First-principles data

crystal; symmetry; functional; result
Pd9Au2Hg2InSb2; P4mm, tetragonal; r2SCAN; "volume of the conventional unit cell (Z = 1) 270.2 Å³; volume per atom 16.89 Å³"
LaHgGa; P6_3mc, hexagonal; r2SCAN; "volume of the conventional unit cell 151.5 Å³; number of formula units Z 2"
KNO2; C2; HSE06; volume of the conventional unit cell (Z = 2) 151.0 Å³
Ta2O5; I-4m2, tetragonal; r2SCAN; "volume of the conventional unit cell 388.9 Å³; number of atoms in the cell 28; volume per atom 13.89 Å³"